Simulation summary

Within r2SCAN+rVV10, Na3Cd2USe6 (C2/m) is found to have a cell volume (Z = 2) of 579.4 Å³.
Within SevenNet-0 (machine-learned potential), InAl3PSb3 (Pm) is found to have a conventional cell volume of 231.6 Å³ and a number of formula units Z of 1.
Within SevenNet-l3i5 (machine-learned potential), KNi₂Se₂ (I4/mmm) is found to have a volume of the unit cell (10 atoms) of 204.3 Å³ and a volume per atom of 20.43 Å³.
Within DFT (r2SCAN), Ba₂UNiO₆ (Fm3̄m) is found to have a cell volume (40 atoms) of 578.4 Å³ and a volume per atom of 14.46 Å³.
ScCu₄Zn (F4̄3m) was studied in DFT-PBEsol, where its cell volume V (Z = 4) equals 319.3 Å³.
SnV₄O₁₂ (C2) was studied in DFT (r2SCAN), where its unit cell volume (Z = 2) equals 501.2 Å³.
Within PET-OMAD-S (machine-learned potential), Sr2TiRuO6 (P4/mmm) is found to have a cell volume (10 atoms) of 118.0 Å³.
Pb₆Cd₂TeSSe₆ (I4mm) was studied in PET-OMAD-S (machine-learned potential), where its volume of the unit cell (32 atoms) equals 874.7 Å³.
LaAu₃Al₂ (P6/mmm) was studied in DFT (r2SCAN), where its unit-cell volume equals 120.3 Å³ and its number of atoms in the cell equals 6.
Within DFT (r2SCAN), HfRhSi (Pnma) is found to have a volume of the conventional unit cell of 187.4 Å³ and a number of formula units Z of 4.
Within hybrid DFT (HSE06), Ca₂AlBiO₆ (I4/m) is found to have a unit cell volume of 234.7 Å³ and a number of atoms in the cell of 20.
Within r2SCAN+D3(BJ)-ATM, CsKAuP (P2₁/m) is found to have a unit-cell volume of 247.6 Å³ and a number of formula units Z of 2.
Within r2SCAN+SOC, ZrCuAg (P4/nmm) is found to have a conventional cell volume of 104.0 Å³ and a number of formula units Z of 2.
Within r2SCAN+D3(BJ), C₁₁H₂₄Cl₆In₂Te₂ (P1̄) is found to have a unit cell volume (Z = 2) of 1204 Å³.
V6MnGa (Pm-3) was studied in DFT (r2SCAN), where its cell volume V (8 atoms) equals 105.4 Å³ and its volume per atom equals 13.18 Å³.
beta-ZrSi (Cmcm) was studied in DFT-PBEsol, where its unit cell volume (Z = 4) equals 138.2 Å³ and its volume per atom equals 17.27 Å³.